Computed values

WAlScO6 (P-31c) | r2SCAN meta-GGA | r2SCAN gap without the coupling: 3.32 eV
Nb3AgO8 (Ibam) | r2SCAN meta-GGA | r2SCAN gap without the coupling: 1.90 eV
C16H15ClN2O2S (P-1) | r2SCAN meta-GGA | r2SCAN gap without the coupling: 3.39 eV
AlInLi2F6 (Imm2) | r2SCAN meta-GGA | r2SCAN gap without the coupling: 4.29 eV